First-principles data

According to AM05, Ru2AuGa4 in I4/mmm has a volume of the conventional unit cell (14 atoms) of 217.5 Å³. According to r²SCANh, Mo2O3 in #167 has a volume of the conventional unit cell (hexagonal axes, 30 atoms) of 321.0 Å³. At the PET-OMat-S (machine-learned potential) level, Nb2WCo4Ag in #47 shows a volume of the conventional unit cell (Z = 1) of 110.5 Å³. According to PET-OMAD-S+D3(BJ) (machine-learned potential), CdMg4S2Te3 in Cm has a volume of the conventional unit cell (20 atoms) of 554.9 Å³.